Calculated properties

HSE06 gives a vacancy of N next to a vacancy of Si in Si2N2O (Cmc21) (remark: v_N–v_Si(-3) can rearrange into a lower defect; v_N–v_Si(-3) may not be converged; v_N–v_Si can rearrange into a lower defect; v_N can rearrange into a lower defect; v_Si(-4) may not be converged; v_Si can rearrange into a lower defect) an E$_b$ for Fermi level at the conduction band minimum (> 0 is attractive) of -0.31 eV.
r2SCAN+rVV10 with HSE06 band edges gives hexagonal Ti$_3$Al(0001) on trigonal CaCd$_2$P$_2$(0001) (remark: this method failed a lab check: a barrier's change between two metals on one substrate) a Schottky barrier to the conduction band of 0.490 eV and a Schottky barrier to the valence band of 1.13 eV.
r2SCAN predicts that ZrHf$_2$TaN$_4$ (No. 10) has a DOS near E$_F$ (about ±0.2 eV) of 0.343 states/eV per atom.
r2SCAN+rVV10 predicts that amorphous B$_{0.58}$Ge$_{0.18}$Si$_{0.18}$Zn$_{0.06}$O$_{1.65}$ (remark: a learned potential made the glass; the cells have voids) has a specific heat capacity in the harmonic approximation at 100 K of 0.286 J/g·K, a specific heat capacity in the harmonic approximation at 150 K of 0.411 J/g·K, a specific heat capacity in the harmonic approximation at 200 K of 0.518 J/g·K, a specific heat capacity in the harmonic approximation at 250 K of 0.611 J/g·K, a specific heat capacity in the harmonic approximation at 300 K of 0.692 J/g·K and a specific heat capacity in the harmonic approximation at 400 K of 0.820 J/g·K.
r2SCAN+rVV10 predicts that CsTlThBr$_6$ (No. 163) has a formation energy relative to the convex hull of 74 meV/atom, an atomisation energy per atom of 3.78 eV atom⁻¹, a calculated density of 4.69 g/cm^3 and an E$_{form}$ (SOC) of -1.721 eV atom⁻¹.
r2SCAN+rVV10 predicts that a film of hexagonal Y$_5$Ge$_3$(0001) on InSe(0001) [P6$_3$/mmc] has a minimum atom–atom distance between film and substrate of 2.81 Å and an interface dipole Δ of -2.85 eV.
r2SCAN gives Mg$_3$Ru$_2$ (No. 213) a shear elastic modulus of 55.0 GPa, an E of 142 GPa, a Poisson ratio (ν) of 0.30, a calculated density of 5.53 g/cm^3, a bulk modulus −V(∂P/∂V) of 116 GPa and a universal elastic anisotropy index of 0.34.
PBEsol predicts that Cu$_2$SOH$_2$ (No. 31) has a calculated density of 3.768 g/cm^3, an average distance from each atom to its closest neighbor of 1.411 Å, a unit-cell edge length a of 5.324 Å and a Cu-site bond length averaged over the 2 nearest neighbours of 1.986 Å.
r2SCAN gives Co$_2$Ni$_9$Ga (No. 123) an average Bader charge of Co of 0.24 e, an average Bader charge of Ni of -0.10 e and an average Bader charge of Ga of 0.43 e.
r2SCAN+rVV10 gives PH4I (P4/nmm) a bulk modulus of 17 GPa.
PET-OMat-S (machine-learned potential) gives V9Ti2Re (Cmmm) (+1% biaxial strain in the (010) plane) a softest optical mode frequency at q = 0 (negative if unstable) of 122.5 cm^-1.
r2SCAN predicts that V$_3$Ru$_4$Ge (No. 166) has a shear elastic modulus of 110 GPa, an E of 289 GPa, a Poisson ratio (ν) of 0.31, a calculated density of 9.79 g/cm^3, a bulk modulus −V(∂P/∂V) of 250 GPa and a universal elastic anisotropy index of 0.08.
r2SCAN predicts that FeCuSi (No. 63) (P = 8 GPa) has a magnetic moment per atom of 0.00 μ_B/atom.
r2SCAN predicts that Ag3Bi3GeS8 (R-3m) has a volume of 22.9 Å^3/atom.
r2SCAN predicts that KSc(SeO$_4$)$_2$ (No. 12) has an average Bader charge of K of 0.91 e, an average Bader charge of Sc of 2.21 e, an average Bader charge of Se of 3.03 e and an average Bader charge of O of -1.15 e.
r2SCAN predicts that YPd$_7$As$_2$ (No. 139) has a reflectance at a wavelength of 450 nm of 50 %, a reflectance at a wavelength of 550 nm of 56 %, a reflectance at a wavelength of 633 nm of 55 % and a reflectance at a wavelength of 650 nm of 55 %.